Simulation summary

Crystal & Space group & Case & Theory & Remark & Result \\
\hline
Sr5LaV2O7N3 & P21 & (102) surface & r2SCAN & - & molecular H2 adsorption energy (DFT, r2SCAN) -0.16 eV \\
ZrSn2 & Cmcm & (010) surface & RPBE & - & adsorption energy of intact N2 (RPBE) -0.24 eV \\
Na8GeAs4 & Fd-3m, No. 227 & vanadium on the Ge site, at the defect's most favorable μ limit & r²SCAN with HSE06 band edges & Its formation energy is below zero at every Fermi level, so either the crystal takes up this defect in bulk, or a competing phase that would limit it isn't listed & formation energy with the Fermi level at midgap -0.68 eV \\
MnMgSi2O6 & C2/c, No. 15 & T = 600 K & r²SCAN+U & - & κ_L along a in a single 100 nm grain 2.1 W/(m·K); lattice thermal conductivity along the b axis within a single 100 nm grain 1.7 W/(m·K); grain-interior phonon thermal conductivity parallel to c at 100 nm grain size 3.7 W/(m·K) \\
(Lu0.625Gd0.375)2O3 & Ia-3, No. 206 & disordered solid solution & r2SCAN & - & ⟨d_NN(Lu–O)⟩ 2.24 Å; ⟨d_NN(Gd–O)⟩ 2.31 Å \\
RuCaO4F & C2/m, No. 12 & - & PBEsol+SOC & - & density of states within about 0.4 eV of the Fermi energy 0.496 states/eV per atom; largest local magnetic moment (spin contribution) 0.493 μ_B; maximum on-site orbital magnetic moment (absolute value) 0.026 μ_B \\
Nb2S & C2/m, No. 12 & - & r2SCAN & - & volume-normalized absorption cross section of a small nanosphere in water (400–700 nm) 14 μm²/μm³; volume-normalized absorption cross section of a small nanosphere in water (700–1350 nm) 4.4 μm²/μm³ \\
MgZrS3O12 & R3c, No. 161 & - & r2SCAN & has imaginary modes; without LO-TO splitting & highest-frequency Γ mode without LO–TO splitting 1378 cm-1 \\
MoCrSr2O6 & C2/m, No. 12 & - & r²SCAN+U & - & theoretical smallest direct gap 0.78 eV \\
C12H22ClNO4 & P21 & - & r²SCAN+rVV10 & - & electron effective mass along a 17 m_e; electron effective mass along the b axis 46 m_e \\
ZrMg3Sc4 & P4/mmm, No. 123 & - & r2SCAN & - & Re(ε) at 633 nm -5.1; optical dielectric constant (imaginary part, 633 nm) 15 \\
Tm(HCO2)3 & R3m, No. 160 & - & r2SCAN & signs depend on the cell's orientation & electronic term of the EO tensor element r22 -0.84 pm/V; electronic term of the EO tensor element r51 0.14 pm/V; electronic term of the EO tensor element r33 0.26 pm/V; electronic term of the EO tensor element r13 0.14 pm/V \\